Task: estimate the SevenNet-0 (machine-learned potential) result for AgNiRh<sub>2</sub>Co<sub>2</sub> [Amm2, no. 38].
Answer: energy of formation 0.22 eV per atom

Q: What does DFT (r2SCAN) give for CaLaAuSn [F-43m]?
A: The energy of formation is -0.86 eV per atom.

Q: What does r2SCAN+rVV10 give for PdGeTe4 [P2/m]?
A: The energy of formation is -0.17 eV per atom.

Task: estimate the DFT (r2SCAN) result for SnIr<sub>3</sub>La<sub>6</sub> [P2<sub>1</sub>/m, no. 11].
Answer: energy of formation -0.78 eV per atom

Q: What does rev-vdW-DF2 give for AlIn3Se4 [Cm] (P1 order with 0% unlike pairs)?
A: The energy of formation is -0.54 eV per atom.

Q: What does DFT (r2SCAN) give for SnCdO<sub>3</sub> [R3c, no. 161]?
A: The energy of formation is -1.63 eV per atom.

Task: estimate the DFT (r2SCAN) result for Na8As2Te [Immm].
Answer: energy of formation -0.68 eV per atom

Q: What does DFT (PBEsol) give for VTa<sub>2</sub>SiC<sub>4</sub> [P3m1, no. 156]?
A: The energy of formation is 0.10 eV per atom.

Q: What does DFT (r2SCAN) give for a random alloy of Al0.933Mn0.067As [F-43m]?
A: The energy of formation is -0.58 eV per atom.

Task: estimate the DFT (r2SCAN) result for Fe7Sn [Im-3m].
Answer: energy of formation 0.08 eV per atom

Task: estimate the r2SCAN+rVV10 result for EuNaFr<sub>2</sub>Br<sub>6</sub> [Fm-3m, no. 225].
Answer: energy of formation -1.95 eV per atom

Task: estimate the DFT (r2SCAN) result for Au<sub>2</sub>BaSb<sub>2</sub> [P2<sub>1</sub>/m, no. 11].
Answer: energy of formation -0.67 eV per atom

Task: estimate the PET-OMAD-S+D3(BJ) (machine-learned potential) result for HfSiC<sub>2</sub> [P3m1, no. 156].
Answer: energy of formation -0.03 eV per atom

Q: What does DFT (r2SCAN) give for Al<sub>6</sub>Cu<sub>3</sub>Ir [P3m1, no. 156]?
A: The energy of formation is -0.45 eV per atom.

Task: estimate the r2SCAN0 result for MnAl5F18 [P-1].
Answer: energy of formation -3.80 eV per atom

Q: What does DFT (r2SCAN) give for In<sub>2</sub>BaAs<sub>2</sub>O<sub>7</sub> [R32, no. 155]?
A: The energy of formation is -1.78 eV per atom.

In experiments on CaSe (Fm-3m), the formation enthalpy is -368.2 kJ/mol, or -1.908 eV/atom (B1, 298.15 K).
Q: What does DFT (PBE) give for rock-salt CaSe?
A: The energy of formation is -2.03 eV per atom.

When TiB (Pnma) is measured, the formation enthalpy is -38.3 kcal/mol (298 K, high-temperature equilibrium).
Q: What does DFT (r2SCAN) give for TiB [Pnma, no. 62]?
A: The energy of formation is -0.89 eV per atom.

Q: What does MACE-MPA-0 (machine-learned potential) give for V<sub>3</sub>HfS<sub>5</sub>Te<sub>3</sub> [P3m1, no. 156] (remark: doubtful: it includes the strain energy of another functional's geometry)?
A: The energy of formation is -0.71 eV per atom.

Q: What does DFT (r2SCAN) give for AuPdNb<sub>3</sub> [I4mm, no. 107]?
A: The energy of formation is -0.24 eV per atom.

Task: estimate the r2SCAN+SOC result for YInSc<sub>3</sub>N<sub>5</sub> [Imm2, no. 44].
Answer: energy of formation -1.65 eV per atom

Q: What does DFT (LDA) give for TlYSSe [P-6m2, no. 187]?
A: The energy of formation is -1.48 eV per atom.

Task: estimate the revTPSS result for Au<sub>3</sub>Ti [Pmmn, no. 59] (remark: doubtful: it includes the strain energy of another functional's geometry).
Answer: energy of formation -0.35 eV per atom

Q: What does hybrid DFT (HSE06) give for W<sub>3</sub>HgO<sub>9</sub> [P6<sub>3</sub>cm, no. 185]?
A: The energy of formation is -1.91 eV per atom.

Task: estimate the r2SCAN+rVV10 result for Bi<sub>2</sub>AgAc [P4/nmm, no. 129].
Answer: energy of formation -0.68 eV per atom

Task: estimate the SCAN+rVV10 result for AuSc<sub>2</sub>Mg [P4/mmm, no. 123].
Answer: energy of formation -0.60 eV per atom

Q: What does SevenNet-l3i5 (machine-learned potential) give for Ni10SiGe [P-1]?
A: The energy of formation is -0.23 eV per atom.

Task: estimate the DFT (r2SCAN) result for CuPt<sub>6</sub>Mo [P4/mmm, no. 123].
Answer: energy of formation -0.26 eV per atom

Q: What does DFT (r2SCAN) give for Al<sub>4</sub>Cu<sub>9</sub>Sr [I4/mcm, no. 140]?
A: The energy of formation is -0.25 eV per atom.

Task: estimate the DFT (r2SCAN) result for NaIr2Ga2 [P4/nmm].
Answer: energy of formation -0.26 eV per atom

Q: What does hybrid DFT (HSE06) give for NbAgCs<sub>2</sub>S<sub>4</sub> [Fddd, no. 70]?
A: The energy of formation is -1.18 eV per atom.

Q: What does r2SCAN+rVV10 give for (CH<sub>3</sub>NH<sub>3</sub>)<sub>2</sub>AgInBr<sub>6</sub> [P-3, no. 147]?
A: The energy of formation is -0.53 eV per atom.